First-principles data

| formula | space group | functional | valence spin splitting [meV] | valence spin splitting coefficient α [eV Å] | conduction spin splitting [meV] | conduction spin splitting coefficient α [eV Å] |
|---|---|---|---|---|---|---|
| CH6N2 | P21/c | r2SCAN+SOC | 0.00 | 0.00 | 0.00 | 0.00 |
| Cu<sub>3</sub>TaTe<sub>3</sub>S | R3m | r2SCAN+SOC | 10 | 0.30 | 44 | 0.51 |